{"formula": "C13H9Cu2N3O4", "sg": "Pc", "xc": "r2SCAN+rVV10", "formation energy [eV atom⁻¹]": -0.22}
{"formula": "rhombohedral C12H36Cl3CrO6S6", "sg": "R-3", "xc": "r2SCAN+rVV10", "modulus of rigidity (G) [GPa]": 6.5, "E [GPa]": 16.8, "Poisson coefficient": 0.31, "density [g/cc]": 1.59, "bulk modulus of elasticity [GPa]": 13.0, "universal anisotropic index": 1.7}
{"formula": "Li7MgBi", "sg": "P3m1", "case": "(0001) surface", "xc": "RPBE", "remark": "on the second side of (0001), next to Li and Mg", "RPBE energy barrier for N2 dissociation from the molecularly adsorbed state [eV]": 0.47, "E_ads(dissociated N2, adjacent fragments, RPBE) [eV]": -1.43}
{"formula": "Pb4SeS3", "sg": "R-3m", "xc": "r2SCAN+rVV10", "n-type DOS effective mass [mₑ]": 0.43, "effective conduction band density of states (300 K) [per cm³]": 7e+18, "energy offset of the second conduction band from the first [eV]": 1.31, "hole mass [mₑ]": 0.16, "effective hole mass for density of states calculations [mₑ]": 0.31, "N_v at room temperature [per cm³]": 4.4e+18}
{"formula": "Sc2C", "sg": "R-3m", "xc": "PET-OMAD-S (machine-learned potential)", "formation energy [eV atom⁻¹]": -0.49}
{"formula": "tetragonal In6AgLa", "sg": "P4/mmm", "xc": "DFT-r2SCAN", "N_5d(E_F) of La in states/(eV·La atom)": 0.42, "N_4f(E_F) of La in states/(eV·La atom)": 0.21, "N_4d(E_F) of Ag in states/(eV·Ag atom)": 0.021, "N_5s(E_F) of In in states/(eV·In atom)": 0.068, "N_5p(E_F) of In in states/(eV·In atom)": 0.18}
{"formula": "orthorhombic Au2Pd3Cr", "sg": "Cmmm", "xc": "DFT-r2SCAN", "average Bader volume of Cr [Å³]": 10.9, "average Bader volume of Pd [Å³]": 16.0, "average Bader volume of Au [Å³]": 17.6}
{"formula": "rhombohedral Zn2Pd4ScY", "sg": "R-3m", "xc": "DFT-r2SCAN", "principal EFG component V_zz at the Zn site [×10²¹ V/m²]": 3.63, "quadrupole asymmetry parameter for zinc": 0.00, "Zn quadrupolar coupling constant C_Q (absolute value) [MHz]": 10.7, "maximum zinc nuclear quadrupole resonance (NQR) frequency [MHz]": 3.21}
{"formula": "trigonal FrAsP2O8", "sg": "P-3", "xc": "DFT-r2SCAN", "ΔE_hull [meV per atom]": 0.0, "density [g/cc]": 4.52, "formation energy per atom including spin-orbit coupling [eV atom⁻¹]": -2.045}
{"formula": "rhombohedral Mg6B14O30S", "sg": "R3", "xc": "DFT-r2SCAN", "flatness of the minimum-surface-energy crystal shape": 1}
{"formula": "Sr7MnZr8(BO3)16", "sg": "R-3", "xc": "r2SCAN0", "calculated E_gap [eV]": 7.30}
{"formula": "KCl (110) grown on InN (11-20)", "xc": "r2SCAN+rVV10", "work per unit area to separate the interface into two free surfaces [J m⁻²]": 0.591, "minimum distance across the interface d_min [Å]": 2.69, "interface dipole potential [eV]": -1.43}
{"formula": "hexagonal Bi2NiSc6", "sg": "P-62m", "xc": "DFT-r2SCAN", "bismuth 6p occupation number per atom": 4.0, "band center ε_6p − E_F of occupied Bi states [eV]": -3.32}
{"formula": "KCmW2O8", "sg": "C2/c", "xc": "DFT-r2SCAN", "n-type DOS effective mass [mₑ]": 6.2, "effective conduction band density of states (300 K) [per cm³]": 3.9e+20, "E(next same-spin CB) − E(lowest CB) [eV]": 0.09, "hole mass [mₑ]": 20, "effective hole mass for density of states calculations [mₑ]": 21, "N_v at room temperature [per cm³]": 2.4e+21}
{"formula": "LiAg3O2", "sg": "Pn-3m", "xc": "DFT-PBEsol", "electronic density of states near the Fermi level (within about 0.4 eV) [states/eV per atom]": 0.536, "highest Γ-point phonon frequency of the simulation cell [cm^-1]": 331.3}
{"formula": "fluorite-type cobalt disilicide", "case": "-3% uniaxial strain along [111], other dimensions held", "xc": "DFT-PBEsol", "calculated E_gap [eV]": 0.00}
{"formula": "tetragonal AuPt2CaB", "sg": "P4mm", "xc": "DFT-r2SCAN", "formation energy [eV atom⁻¹]": -0.70}
{"formula": "defect chalcopyrite HgIn2Te4", "sg": "I-4", "xc": "optB88-vdW", "formation energy [eV atom⁻¹]": -0.26}
{"formula": "monoclinic GaAlCu4S6", "sg": "Cm", "case": "+2.4% biaxial strain in the (001) plane", "xc": "DFT-r2SCAN", "remark": "without LO-TO splitting", "highest Γ-point phonon frequency [cm^-1]": 425}
{"formula": "orthorhombic GaY4SbS9", "sg": "Aea2", "xc": "DFT-r2SCAN", "ΔE_hull [meV per atom]": 0.0, "cohesive energy of the solid [eV atom⁻¹]": 5.03, "density [g/cc]": 4.19, "formation energy per atom including spin-orbit coupling [eV atom⁻¹]": -1.798, "measured": "GaY4SbS9 (orthorhombic): density = 4.269 g/cm³ (X-ray density)"}
{"formula": "(01-12)-oriented rhombohedral Ti2HfC2 surface", "sg": "R-3m", "case": "Ti termination above C", "xc": "DFT-r2SCAN", "work function [eV]": 2.79}
{"formula": "(1 0 3)-oriented tetragonal Co3Mn5 surface", "sg": "P4/mmm", "xc": "DFT-r2SCAN", "work function [eV]": 4.20}
{"formula": "Hf3Te2", "sg": "I4/mmm", "xc": "PBEsol + SOC", "plasma frequency [eV]": 3.0, "root-mean-square Fermi velocity [×10⁶ m/s]": 0.44, "N(E_F) for both spins [per eV per atom]": 0.42, "λ": 0.38, "electron-phonon coupling parameter for transport": 0.49, "energy below which phonons contribute 50% of the transport coupling constant λ_tr [meV]": 6.4}
{"formula": "trigonal Sn3GeS2Se6", "sg": "P3m1", "case": "-1.2% uniaxial strain along [1-100]", "xc": "rVV10", "remark": "without LO-TO splitting", "highest Γ-point phonon frequency [cm^-1]": 298}
{"formula": "(1 0 0)-oriented tetragonal FeInAs2O8 surface", "sg": "I-4m2", "case": "2 O termination above FeInAs2O4, from the bulk band edges", "xc": "DFT-HSE06", "conduction band minimum below the vacuum level [eV]": 5.44}
{"formula": "YZn2In2", "sg": "I4/mmm", "xc": "DFT-r2SCAN", "principal EFG component V_zz at the Y site [×10²¹ V/m²]": 3.96, "quadrupole asymmetry parameter for yttrium": 0.00, "principal EFG component V_zz at the Zn site [×10²¹ V/m²]": -2.38, "quadrupole asymmetry parameter for zinc": 0.00, "Zn quadrupolar coupling constant C_Q (absolute value) [MHz]": 7.02, "maximum zinc nuclear quadrupole resonance (NQR) frequency [MHz]": 2.11}
{"formula": "CrHfN", "sg": "P4/nmm", "xc": "DFT-r2SCAN", "remark": "The state that began with all its spins parallel has moments of quite other sizes, and lies 208 meV per spin above this order in r2SCAN, which is far less than in the model. So its spins don't follow the model, and none of these values can be relied on", "mean atomic spin moment of chromium including its induced spin density [μ_B]": 1.91}
{"formula": "orthorhombic Ba3OTe2", "sg": "Pnma", "xc": "r2SCAN+rVV10", "phonon free energy at 50 K [meV per atom]": 20, "phonon free energy at 100 K [meV per atom]": 13, "phonon free energy at 200 K [meV per atom]": -17, "phonon free energy at 298 K [meV per atom]": -57, "phonon free energy at 600 K [meV per atom]": -226, "phonon free energy at 1000 K [meV per atom]": -510}
{"formula": "HfRhBi", "sg": "F-43m", "xc": "DFT-r2SCAN", "rms vibrational amplitude of hafnium along a single axis at T = 0 K [Å]": 0.030, "rms vibrational amplitude of rhodium along a single axis at T = 0 K [Å]": 0.034, "rms vibrational amplitude of bismuth along a single axis at T = 0 K [Å]": 0.029}
{"formula": "orthorhombic FeCr5", "sg": "Cmmm", "xc": "DFT-r2SCAN", "free-carrier plasma frequency [eV]": 2.35, "Fermi-surface rms average of v_F [×10⁵ m/s]": 3.89, "interconnect figure of merit ρλ [×10⁻¹⁶ Ω m²]": 39.8, "min. plasma freq. [eV]": 2.21, "maximum plasma frequency [eV]": 2.46, "best-axis ρλ [×10⁻¹⁶ Ω m²]": 34.3}
{"formula": "monoclinic Pd4TiZr2As4", "sg": "Pm", "xc": "HSE06 + SOC", "S_undoped(300 K) [uV/K]": -2, "S_undoped(600 K) [uV/K]": -3, "S_undoped(900 K) [uV/K]": -2}
{"formula": "YZr4O9", "sg": "P1", "xc": "DFT-r2SCAN", "specific heat c_v at 298 K [kJ/(kg K)]": 0.454}